Calculated properties

formula & space group & theory & convex hull distance ΔE_hull [meV atom⁻¹] & DOS(EF) [per eV per atom] & bare electronic specific heat coefficient γ [mJ/(mol K²)] & density ρ [g/cm3] & net magnetic moment excluding Ho 4f moments [μB per formula unit] \\
\hline
Ce5Ho3N8 & R-3m, #166 & DFT (r2SCAN) & 25 & 0.73 & 27.7 & 8.72 & 0.00 \\